Calculated properties

With r²SCAN, we obtain for layered perovskite Li2SrTa2O7 (space group I4/mmm, no. 139) a mean Bader effective charge QB of Li of 0.91 e, a mean Bader effective charge QB of Sr of 1.64 e, a mean Bader effective charge QB of Ta of 3.03 e and a mean Bader effective charge QB of O of -1.36 e.
Calculations on SrMgIn11 (space group C2/m, no. 12) with r²SCAN yield a mean Bader effective charge QB of Sr of 1.41 e, a mean Bader effective charge QB of Mg of 1.46 e and a mean Bader effective charge QB of In of -0.26 e.
With r²SCAN, we obtain for Cu6GeTaS8 (space group P6_3mc, no. 186) a mean Bader effective charge QB of Cu of 0.54 e, a mean Bader effective charge QB of Ge of 1.32 e, a mean Bader effective charge QB of Ta of 1.86 e and a mean Bader effective charge QB of S of -0.80 e.
With r²SCAN, we obtain for HfPd5Zn4 (space group P4/mmm, no. 123) a mean Bader effective charge QB of Hf of 1.52 e, a mean Bader effective charge QB of Pd of -0.67 e and a mean Bader effective charge QB of Zn of 0.46 e.